Computed values

Crystal	Space group	Case	Theory	Maximum power factor per unit relaxation time (PF/τ) at 300 K [×10¹⁰ W/(m K² s)]	Maximum power factor per unit relaxation time (PF/τ) at 600 K [×10¹⁰ W/(m K² s)]	Maximum power factor per unit relaxation time (PF/τ) at 900 K [×10¹⁰ W/(m K² s)]
In₂AgAsTe₂	I4̄m2, no. 119	CB electrons	HSE06 + spin-orbit coupling	0.78	2.3	6.9